Simulation summary

HfMoAl [Amm2] by r²SCAN with spin-orbit coupling => E_g (r2SCAN+SOC) 0.00 eV